DFT results

formula & symmetry & system & theory & result & measured \\
\hline
ZnCrTiS4 & Imma, orthorhombic & - & r²SCAN & C_V at 50 K 27.3 J/(mol K); C_V at 100 K 78.4 J/(mol K); C_V at 200 K 135.8 J/(mol K); C_V at 298 K 154.7 J/(mol K); C_V at 600 K 169.4 J/(mol K); C_V at 1000 K 172.9 J/(mol K) & - \\
ZrAgGa & P-62m & - & r²SCAN & energy above the convex hull 75 meV/atom; E_coh per atom 4.21 eV per atom; DOS at E_F 0.28 per eV per atom; band value of the electronic specific heat coefficient 1.95 mJ/(mol K²); density ρ 8.17 g cm⁻³ & - \\
ZrCoIrZn & F-43m, cubic & - & r²SCAN & energy above the convex hull 122 meV/atom; E_coh per atom 5.24 eV per atom; DOS at E_F 0.35 per eV per atom; band value of the electronic specific heat coefficient 3.28 mJ/(mol K²); density ρ 11.31 g cm⁻³; SOC-corrected formation energy -0.477 eV per atom & - \\
WRu & Pmma, orthorhombic & - & PBEsol+DMFT & Sommerfeld constant 5.040 mJ/(mol K²) & - \\
Ti5Fe4Ni & P4/mmm, tetragonal & - & PBEsol+DMFT & Sommerfeld constant 29.77 mJ/(mol K²) & - \\
Ta4Al3 & P6/mmm, hexagonal & - & r²SCAN & energy above the convex hull 60 meV/atom; E_coh per atom 6.34 eV per atom; DOS at E_F 0.68 per eV per atom; band value of the electronic specific heat coefficient 11.20 mJ/(mol K²); density ρ 11.54 g cm⁻³; SOC-corrected formation energy -0.264 eV per atom & - \\
Tb2Al & Pnma, orthorhombic & - & r²SCAN & energy above the convex hull 0.0 meV/atom; DOS at E_F 0.77 per eV per atom; band value of the electronic specific heat coefficient 5.46 mJ/(mol K²); density ρ 7.19 g cm⁻³ & - \\
Hf2Ni2Au & P4/mbm & -3% biaxial strain in the (100) plane & PBEsol+DMFT & Sommerfeld constant 5.635 mJ/(mol K²) & - \\
Ba2LaReO6 & Fm-3m & - & r²SCAN & energy above the convex hull 41 meV/atom; E_coh per atom 6.07 eV per atom; DOS at E_F 0.42 per eV per atom; band value of the electronic specific heat coefficient 9.8 mJ/(mol K²); density ρ 7.22 g cm⁻³; SOC-corrected formation energy -2.812 eV per atom & - \\
Ag2InTeSe4 & I-4m2, tetragonal & - & r²SCAN & energy above the convex hull 65 meV/atom; E_coh per atom 2.80 eV per atom; DOS at E_F 0.28 per eV per atom; band value of the electronic specific heat coefficient 5.28 mJ/(mol K²); density ρ 6.91 g cm⁻³; SOC-corrected formation energy -0.234 eV per atom & - \\
MgRh6SiSb3 & P-6m2 & - & r²SCAN & energy above the convex hull 62 meV/atom; E_coh per atom 4.80 eV per atom; DOS at E_F 0.37 per eV per atom; band value of the electronic specific heat coefficient 9.6 mJ/(mol K²); density ρ 9.35 g cm⁻³; SOC-corrected formation energy -0.550 eV per atom & - \\
Sc6Au5Ga & Cmmm, orthorhombic & - & r²SCAN & energy above the convex hull 4 meV/atom; E_coh per atom 4.50 eV per atom; DOS at E_F 0.56 per eV per atom; band value of the electronic specific heat coefficient 15.8 mJ/(mol K²); density ρ 9.48 g cm⁻³; SOC-corrected formation energy -0.855 eV per atom & - \\
Cu9Ga4 with 11/36 of the Cu sublattice occupied by Ni & - & - & r²SCAN & (V_compound − V_elements)/V_elements -11.1 %; enthalpy of formation -0.189 eV/atom; signed distance to the convex hull of competing phases (negative if stable) 0.032 eV/atom & - \\
LiBa2RuO6 & Fm-3m & - & PBEsol+DMFT & Sommerfeld constant 20.10 mJ/(mol K²) & - \\
Co6BP & C2 & - & r²SCAN & energy above the convex hull 72 meV/atom; E_coh per atom 4.91 eV per atom; DOS at E_F 0.58 per eV per atom; band value of the electronic specific heat coefficient 11.04 mJ/(mol K²); density ρ 8.28 g cm⁻³ & - \\
La2Co3Ge & R-3m, rhombohedral & - & r²SCAN & energy above the convex hull 262 meV/atom; E_coh per atom 4.45 eV per atom; DOS at E_F 0.60 per eV per atom; band value of the electronic specific heat coefficient 8.52 mJ/(mol K²); density ρ 7.88 g cm⁻³ & - \\
Co2VSi3 & P-4m2, tetragonal & - & PBEsol+DMFT & Sommerfeld constant 8.442 mJ/(mol K²) & - \\
Mg2Ru2Sn & - & (100) film, about 10 Å thick (on the ordered crystal's own axes), with Zn for the outermost Mg & PBEsol+DMFT & Sommerfeld constant 23.185 mJ/(mol K²) & - \\
La3ZnN3 & P4/mmm & - & r²SCAN & energy above the convex hull 96 meV/atom; E_coh per atom 5.17 eV per atom; DOS at E_F 0.38 per eV per atom; band value of the electronic specific heat coefficient 6.23 mJ/(mol K²); density ρ 6.84 g cm⁻³ & - \\
RhIrGa2 & Fm-3m & - & r²SCAN & energy above the convex hull 0.0 meV/atom; E_coh per atom 5.15 eV per atom; DOS at E_F 0.39 per eV per atom; band value of the electronic specific heat coefficient 3.72 mJ/(mol K²); density ρ 13.16 g cm⁻³; SOC-corrected formation energy -0.571 eV per atom & - \\
cerous bromide (CeBr3) & P63/m, hexagonal & - & r2SCAN+U & phonon entropy at 50 K 28.4 J/(mol K); phonon entropy at 100 K 75.2 J/(mol K); phonon entropy at 200 K 137.2 J/(mol K); phonon entropy at 298 K 175.6 J/(mol K); phonon entropy at 600 K 244.4 J/(mol K); phonon entropy at 1000 K 295.2 J/(mol K) & - \\
AgZn2InTe4 & I-42m & - & r2SCAN+rVV10 & C_V at 50 K 94.4 J/(mol K); C_V at 100 K 155.2 J/(mol K); C_V at 200 K 186.4 J/(mol K); C_V at 298 K 193.6 J/(mol K); C_V at 600 K 197.6 J/(mol K); C_V at 1000 K 199.2 J/(mol K) & - \\
CoRhIr4 & Cmc21, orthorhombic & - & r²SCAN & energy above the convex hull 46 meV/atom; E_coh per atom 6.41 eV per atom; DOS at E_F 0.95 per eV per atom; band value of the electronic specific heat coefficient 13.50 mJ/(mol K²); density ρ 18.78 g cm⁻³; SOC-corrected formation energy 0.022 eV per atom & - \\
La6PtO12 & R-3, rhombohedral & - & r²SCAN & phonon entropy at 50 K 38 J/(mol K); phonon entropy at 100 K 131 J/(mol K); phonon entropy at 200 K 317 J/(mol K); phonon entropy at 298 K 466 J/(mol K); phonon entropy at 600 K 766 J/(mol K); phonon entropy at 1000 K 1001 J/(mol K) & - \\
ScCoAl4 & Cmcm, orthorhombic & - & r²SCAN & energy above the convex hull 89 meV/atom; E_coh per atom 4.29 eV per atom; DOS at E_F 0.36 per eV per atom; band value of the electronic specific heat coefficient 5.04 mJ/(mol K²); density ρ 3.68 g cm⁻³ & - \\
La2AuGa10 & I4/mmm & - & r²SCAN & energy above the convex hull 0.0 meV/atom; E_coh per atom 3.56 eV per atom; DOS at E_F 0.25 per eV per atom; band value of the electronic specific heat coefficient 7.7 mJ/(mol K²); density ρ 7.49 g cm⁻³; SOC-corrected formation energy -0.518 eV per atom & - \\
Ba2Au3AlGe4 & P-4m2, tetragonal & - & r²SCAN & energy above the convex hull 56 meV/atom; E_coh per atom 3.87 eV per atom; DOS at E_F 0.35 per eV per atom; band value of the electronic specific heat coefficient 8.1 mJ/(mol K²); density ρ 8.71 g cm⁻³; SOC-corrected formation energy -0.537 eV per atom & - \\
Pd6Cu5Sb & Cmmm & - & r²SCAN & energy above the convex hull 0.0 meV/atom; E_coh per atom 4.11 eV per atom; DOS at E_F 0.30 per eV per atom; band value of the electronic specific heat coefficient 8.4 mJ/(mol K²); density ρ 10.7 g cm⁻³; SOC-corrected formation energy -0.221 eV per atom & - \\
LaAsS & Pnma & - & r2SCAN, quasi-harmonic to first order, at constant pressure, with the electrons' part, if any & heat capacity at constant pressure at 300 K (r2SCAN) 72.0 J/(mol K) & - \\
technetium(VI) oxide (TcO3) & Pm-3m, cubic & temperature: 300 & PET-MAD, anharmonic (SCPH), at 300 K, on a structure that the potential relaxed and DFT didn't & SCPH atomic volume at 300 K using a machine learning interatomic potential 13.08 Å^3/atom; MLP-based SCPH phonon entropy S_ph at 300 K 66.8 J/(mol K) & - \\
Pd9Si2 & Pnma, orthorhombic & - & r²SCAN & energy above the convex hull 0.0 meV/atom; E_coh per atom 4.65 eV per atom; DOS at E_F 0.42 per eV per atom; band value of the electronic specific heat coefficient 10.9 mJ/(mol K²); density ρ 10.52 g cm⁻³ & density = 10.65 g/cm³ (orthorhombic, calculated from X-ray cell) \\
Mg4Pd2In3 & C2/m, monoclinic & - & r²SCAN & energy above the convex hull 5 meV/atom; E_coh per atom 2.89 eV per atom; DOS at E_F 0.25 per eV per atom; band value of the electronic specific heat coefficient 5.31 mJ/(mol K²); density ρ 6.01 g cm⁻³ & - \\